DFT results

## SrAlVO5 [C2/c], neutral V-on-Sr antisite, 32-atom cell
HSE06 results
mean outward relaxation of the nearest neighbours around the defect: -0.113 angstrom
largest displacement magnitude among host-lattice atoms: 0.309 angstrom

## LuO6Y3 [C2, No. 5]
r2SCAN results
11 component of the elastic stiffness tensor in Voigt notation: 249 GPa
12 component of the elastic stiffness tensor in Voigt notation: 115 GPa
13 component of the elastic stiffness tensor in Voigt notation: 95.3 GPa
22 component of the elastic stiffness tensor in Voigt notation: 228 GPa
23 component of the elastic stiffness tensor in Voigt notation: 115 GPa
33 component of the elastic stiffness tensor in Voigt notation: 249 GPa

## ClFeMoO4 [P4/nmm, No. 129]
r2SCAN+U results
net magnetization: 0.00 Bohr magnetons per atom

## Ga5RuSc [P4/mmm, No. 123]
r2SCAN results
remark: metallic, and in good metals electrons carry most of the heat
Pugh ratio (K/G): 2.07
longitudinal speed of sound: 4.96 km/s
transverse speed of sound: 2.69 km/s
mean sound velocity vm: 3.00 km/s
ΘD: 348 K
amorphous limit of the lattice thermal conductivity: 0.87 W/m-K

## Ba5Cr5O14 [C2/m, No. 12]
r2SCAN+U shifted to the HSE06 gap results
calculated absorption threshold measured from the band-gap energy: 0.14 eV
photon energy hν at the 10 per micron onset of direct absorption: 3.99 eV
absorption coefficient at 589 nm from direct transitions: 4.0 per μm
theoretical maximum power conversion efficiency of a 0.5 μm thick solar cell from direct absorption: 14.3 %

## BaHf2O7Sr2 [I4/mmm, No. 139]
r2SCAN results
Pugh ratio (K/G): 1.68
longitudinal speed of sound: 6.01 km/s
transverse speed of sound: 3.47 km/s
mean sound velocity vm: 3.85 km/s
ΘD: 465 K
amorphous limit of the lattice thermal conductivity: 1.2 W/m-K

## Al6AuCuY2 [P4mm, No. 99]
r2SCAN results
energy below which phonons contribute half of the electrical resistivity at 77 K: 12 meV

## Sc2CuSb [Amm2]
r2SCAN results
λ_dip (reflectance): 650 nm
dip reflectance: 40 %

## CaMgNi4 [F-43m, No. 216], (100) surface, terminated by a half-occupied layer of Ca over 2 Ni
r2SCAN results
direction-averaged surface stress (tensile positive): 2.0 N/m

## AlFeO2Sr6 [Fm-3m, No. 225]
PBEsol+SOC results
net magnetization: 0.18 Bohr magnetons per atom

## SbSi2Y5 [I4/mcm, No. 140]
r2SCAN results
nearest-neighbour bond length d(Y–Si): 2.89 angstrom
nearest-neighbour bond length d(Y–Sb): 3.29 angstrom

## nalipoite (Li2NaO4P), conduction electrons
r2SCAN + spin-orbit coupling results
thermoelectric power at 300 K and a carrier density of 1e+18 cm⁻³: -421 uV/K
thermoelectric power at 300 K and a carrier density of 1e+19 cm⁻³: -229 uV/K
thermoelectric power at 300 K and a carrier density of 1e+20 cm⁻³: -77 uV/K

## B12Sb2Ti7 [P-6m2, No. 187]
r2SCAN results
density ρ: 5.16 g/cm3
energy relative to competing phases: 46 meV per atom
cohesive energy per atom: 6.31 eV atom⁻¹
DOS at the Fermi level: 0.22 per eV per atom

## Ga2S2Te [I41md, No. 109]
r2SCANh results
ε(0): 8.1

## AsBa2 [I4/mmm, No. 139]
rMS-RPBEl results
D(E) averaged from about 0.2 eV below to about 0.2 eV above EF: 0.544 states/eV per atom

## Sr2EuTeO6 [P21/c]
r2SCAN results
electric field gradient Vzz at Sr: -5.04 ×10²¹ V/m²
Sr quadrupolar asymmetry parameter ηQ: 0.16
magnitude of e²qQ/h at the Sr site: 37.2 MHz
highest Sr NQR frequency: 6.19 MHz
electric field gradient Vzz at Eu: -3.52 ×10²¹ V/m²
Eu quadrupolar asymmetry parameter ηQ: 0.87

## Ca6O2Sb3 [I4/mmm, No. 139]
r2SCAN+rVV10 results
net magnetization: 0.00 Bohr magnetons per atom

## MgCd3O4 [Pmmm], F on O's site, site 1e at 0 0.5 0, in the growth that favours it most
r2SCAN with HSE06 band edges results
remark: further charges may be stable; Its formation energy is below zero at every Fermi level, so either the crystal takes up this defect in bulk, or a competing phase that would limit it isn't listed
defect formation energy ΔHD,q (q = +1, EF = EV): -1.56 eV
defect formation energy ΔHD,q (q = 0, EF = EV): -0.28 eV

## Co2La4Sn5 [C2/m, No. 12]
Meep, on r2SCAN results
WGP extinction ratio at 365 nm: 29.5 dB
transmission of the wire grid at 365 nm: 65 %

## Ga3IrLa [I4mm, No. 107], lattice parameters set to LaNiGa3 values
PBEsol results
D(E) averaged from about 0.2 eV below to about 0.2 eV above EF: 0.545 states/eV per atom

## Ga3N2P [P3m1], (11-20) surface, 5.1 Å film
r2SCAN results
mean NN distance: 1.964 angstrom
separation of the film's two opposite outermost atomic planes: 4.421 angstrom
shortest interatomic distance: 1.852 angstrom

## Mg4PdZn2 [R-3m]
r2SCAN results
nearest-neighbour bond length d(Mg–Zn): 2.69 angstrom
nearest-neighbour bond length d(Mg–Pd): 2.76 angstrom

## BeF4NaTl [P21/m, No. 11]
r2SCAN+rVV10 shifted to the HSE06 gap results
photon energy hν at the 1 per micron onset of direct absorption: 6.07 eV
calculated absorption threshold measured from the band-gap energy: 0.15 eV
photon energy hν at the 10 per micron onset of direct absorption: 6.15 eV
absorption coefficient at 589 nm from direct transitions: 0.00 per μm
theoretical maximum power conversion efficiency of a 0.5 μm thick solar cell from direct absorption: 0.0 %

## Gd2Ir2O7 [Fd-3m, No. 227], 155Gd nuclear gamma resonance (NGR) spectrum
r2SCAN results
Gd Mössbauer isomer shift with respect to a source in SmPd3: 0.52 mm/s
Gd quadrupole coupling constant: -10.28 mm/s
electric field gradient Vzz at Gd: -23.4 ×10²¹ V/m²
Gd quadrupolar asymmetry parameter ηQ: 0.00